Calculated properties

HSE06 hybrid DFT gives orthorhombic Sb2SiO5 (space group Cmc2_1) a unit cell volume of 650.9 Å³ and a number of atoms in the cell of 32.

r2SCAN meta-GGA predicts that ZrFe6Ga6 (space group Immm) has a unit cell volume (26 atoms) of 362.2 Å³ and a volume per atom of 13.93 Å³.